First-principles data

We ran DFT-r2SCAN on Ba₂SrGe₂ in P2₁/c and found that its ρ_calc is 4.71 g cm⁻³, its energy relative to competing phases is 24 meV per atom, its cohesive energy is 3.39 eV per atom and its N(E_F) is 0.51 per eV per atom.
When amorphous Sn66Si27Zn7 oxide is calculated with r2SCAN+rVV10 (remark: a learned potential made the glass), the density d is 5.27 g cm⁻³.
When La₄Sb₂S₃ in P-3m1 is calculated with r2SCAN+D3(BJ), the ρ_calc is 5.196 g cm⁻³, the average nearest-neighbor distance ⟨d_NN⟩ is 2.970 Å, the cell length a is 4.478 Å, the lattice parameter c is 16.48 Å and the mean first-shell distance at the La site is 3.008 Å.
When Ga3S4 in P3m1 (no spin) is calculated with r2SCAN+rVV10, the ρ_calc is 3.88 g cm⁻³ and the cohesive energy is 3.81 eV per atom.